Computed values

Compound & Symmetry & Theory & Result \\
\hline
m-LaNbO$_{4}$ & - & DFT (PBEsol) & volume of the conventional unit cell 325.9 Å³; number of atoms in the cell 24; volume per atom 13.58 Å³ \\
Pd9Al2Sn & P-3m1 & DFT (PBEsol) & unit cell volume 177.1 Å³; number of atoms in the cell 12 \\